First-principles data

r2SCAN+U and HSE06 predicts that Zr11VO24 (P1) has a wavenumber of the most intense infrared band of 328 cm-1, a highest infrared intensity among the vibrational modes of 3925 km/mol, an infrared intensity sum of 45670 km/mol and a frequency of the highest polar LO mode of 825 cm-1. HSE06 with spin–orbit coupling gives mobile electrons in SnBa3O (Imma) a Seebeck coefficient (1e+18 cm⁻³ doping, 600 K) of 14 uV/K, a Seebeck coefficient (1e+19 cm⁻³ doping, 600 K) of -25 uV/K, a Seebeck coefficient (1e+20 cm⁻³ doping, 600 K) of -108 uV/K and a Seebeck coefficient (1e+21 cm⁻³ doping, 600 K) of -66 uV/K. r2SCAN with HSE06 band edges gives Cl on O's site in MgSO4 (Cmcm) (site 8g at 0.23 0.46 0.25) an unpaired electron count at charge +1 of 0.00, an unpaired electron count at charge 0 of 1 and an unpaired electron count at charge -1 of 0.00. r2SCAN with spin–orbit coupling predicts that LiRbSO4 (P2_1/c) has a SOC-induced valence-band spin splitting of 0.00 meV, a spin-splitting parameter α of the valence band of 0.00 eV Å, a magnitude of the conduction-band spin splitting of 0.00 meV and a CB spin-splitting coefficient α of 0.00 eV Å. r2SCAN+rVV10 gives C10H8N14Zn (P-1) a VB1–VB2 splitting of 0.09 eV. r2SCAN meta-GGA predicts that IrRu2Y3 (P4/mmm) has a formation enthalpy of -0.49 eV/atom. r2SCAN+D3(BJ) gives C6H6Se4 (P21) a CBM effective mass of 2.07 mₑ. AM05 gives FeCaS2O8 (C2/m) a maximum atom-resolved spin moment of 3.339 Bohr magnetons. r2SCAN meta-GGA gives LuRu2Si2 (I4/mmm) a Si 3p orbital occupancy per atom of 2.8 and an occupied Si 3p band center relative to the Fermi level of -3.71 eV. HSE06 with spin–orbit coupling predicts that mobile electrons in Zn2BaSb2 (Pnma) has a peak thermoelectric power factor per relaxation time at 300 K of 4.0 ×10¹⁰ W/(m K² s), a peak thermoelectric power factor per relaxation time at 600 K of 12 ×10¹⁰ W/(m K² s) and a peak thermoelectric power factor per relaxation time at 900 K of 23 ×10¹⁰ W/(m K² s). r2SCAN+rVV10 with HSE06 band edges gives N on Se's site in Ge4Se9 (Pca21) (site 4a at 0.18 0.54 0.81, in the growth that favours it most) (remark: further charges may be stable) a formation energy E_f of the defect with charge +2 for a Fermi level at the top of the valence band of 3.04 eV, a formation energy E_f of the defect with charge +1 for a Fermi level at the top of the valence band of 2.67 eV, a formation energy E_f of the defect with charge 0 for a Fermi level at the top of the valence band of 3.41 eV and a formation energy E_f of the defect with charge -1 for a Fermi level at the top of the valence band of 3.90 eV. r2SCAN+D3 gives spinel Fe2ZnO4 (Fd-3m) (remark: in its own antiferromagnetic order) a magnetic moment per atom of 0.00 μB per atom. r2SCAN+rVV10 predicts that hexagonal C(0001) on top of cubic RbH(100) (remark: this method failed a lab check: work of separation) has a work of separation per unit area of 0.238 J/m2. r2SCAN meta-GGA gives barium tetragermanate-type BaSi4O9 (P321) (at 300 K) a median group velocity of heat-carrying phonons along the direction of lowest thermal conductivity of 2.1 km/s and a κ-weighted median phonon lifetime for transport along the least conductive direction of 18 ps. r2SCAN with spin–orbit coupling gives HgCd2Te3 (Cc) (remark: The undoped crystal's own electrons and holes change the coefficient by 10 μV/K or more up to 10¹⁸ per cm³ at 600 K and up to 10¹⁹ at 900 K, and the second set's often at heavier doping and lower temperature too. Those values, of which some even have their sign reversed, hang on the gap, and on giving electrons and holes the same relaxation time. r2SCAN usually makes a gap too narrow. HSE06 gives these bands a gap of 0.72 eV) an intrinsic S at T = 300 K (DOS scattering model) of -607 uV/K, an intrinsic S at T = 600 K (DOS scattering model) of -290 uV/K and an intrinsic S at T = 900 K (DOS scattering model) of -190 uV/K. r2SCAN meta-GGA gives La2Be2ZrO7 (P-421m) a computed direct gap E_g^dir of 4.85 eV. r2SCAN meta-GGA predicts that Ga2Cu6Ca3 (Im-3m) has a formation enthalpy of -0.21 eV/atom. r2SCAN meta-GGA gives Zn2CoZr6 (P-62m) a magnetic moment per atom of 0.00 μB per atom. r2SCAN meta-GGA predicts that Zn2Cd3MgSe6 (P3m1) (+0.8% biaxial strain in the (11-20) plane) has a lowest optical phonon frequency at Γ (imaginary shown as negative) of 23.37 cm-1. r2SCAN+rVV10 with HSE06 band edges gives carbon substituting for phosphorus (C_P) in SnNa2K3P3 (Cmce) (site 8f at 0 0.2 0.41, in the growth that favours it most) a ΔH_f (E_F = E_VBM + E_g/2) of 3.03 eV. r2SCAN meta-GGA predicts that Ga2Au2YSr (P-3m1) has an interband part of Im ε(ω) at a photon energy of 3 eV of 8.2 and an interband part of Im ε(ω) at a photon energy of 5 eV of 7.5. r2SCAN meta-GGA gives Cr2Na2AsSe6 (C2/m) a modulus of the chromium nuclear quadrupole coupling e²Qq/h of 3.20 MHz, a highest pure quadrupole resonance frequency of chromium of 1.62 MHz, a principal EFG component V_zz at the As site of -2.55 ×10²¹ V/m², an EFG asymmetry (As) of 0.20, a modulus of the arsenic nuclear quadrupole coupling e²Qq/h of 19.2 MHz and a highest pure quadrupole resonance frequency of arsenic of 9.65 MHz. r2SCAN+rVV10 predicts that a-As0.4Te0.33Se0.27 (remark: a learned potential made the glass) has a volumetric mass density of 4.99 g/cm^3. r2SCAN+rVV10 gives AgYSrSe3 (P2_1/m) an elastic constant C46 of 1.1 GPa.